Computed values

zinc-blende indium arsenide (F-43m) was studied in derived from HSE06, and from the study of doping limits (r2SCAN+rVV10, against HSE06's band edges), where its width of the Fermi-level window between the doping limits equals 2.40 eV.